Simulation summary

| compound | space group | functional | net spin moment with SOC [μB per formula unit] |
|---|---|---|---|
| Am9O16 | No. 2 | DFT (r2SCAN) | 47.55 |
| Ni9Al2Sn | P4/mmm | DFT (r2SCAN) | 2.20 |
| Sc5Bi4 | No. 87 | r2SCAN+rVV10 | 0.59 |
| TiWNi14 | No. 123 | DFT (r2SCAN) | 4.83 |